First-principles data

crystal	space group	theory	result
trigonal Fe₅Si	No. 164	r2SCAN	3d-projected electron count per Fe site in the occupied bands 6.8; centroid of the occupied Fe 3d PDOS (EF = 0) -2.61 eV; 3p-projected electron count per Si site in the occupied bands 3.3; centroid of the occupied Si 3p PDOS (EF = 0) -4.70 eV
tetragonal Ba₂Zn₃AlGe₄	No. 115	r2SCAN	4s-projected electron count per Ge site in the occupied bands 1.6; centroid of the occupied Ge 4s PDOS (EF = 0) -8.46 eV; 4p-projected electron count per Ge site in the occupied bands 3.6; centroid of the occupied Ge 4p PDOS (EF = 0) -2.77 eV
cubic U₃Au₃Sn₄	No. 220	r2SCAN	6d-projected electron count per U site in the occupied bands 2.7; centroid of the occupied U 6d PDOS (EF = 0) -2.75 eV; 5f-projected electron count per U site in the occupied bands 3.0; centroid of the occupied U 5f PDOS (EF = 0) -0.65 eV; 5d-projected electron count per Au site in the occupied bands 9.4; centroid of the occupied Au 5d PDOS (EF = 0) -5.39 eV
tetragonal CaRh₂GaGe	No. 129	r2SCAN	4d-projected electron count per Rh site in the occupied bands 8.5; centroid of the occupied Rh 4d PDOS (EF = 0) -2.76 eV; 4s-projected electron count per Ga site in the occupied bands 1.2; centroid of the occupied Ga 4s PDOS (EF = 0) -6.88 eV; 4p-projected electron count per Ga site in the occupied bands 2.1; centroid of the occupied Ga 4p PDOS (EF = 0) -3.42 eV
cubic Zr₂FeCu	No. 225	r2SCAN	4d-projected electron count per Zr site in the occupied bands 3.2; centroid of the occupied Zr 4d PDOS (EF = 0) -2.07 eV; 3d-projected electron count per Fe site in the occupied bands 6.9; centroid of the occupied Fe 3d PDOS (EF = 0) -1.70 eV; 3d-projected electron count per Cu site in the occupied bands 9.6; centroid of the occupied Cu 3d PDOS (EF = 0) -3.44 eV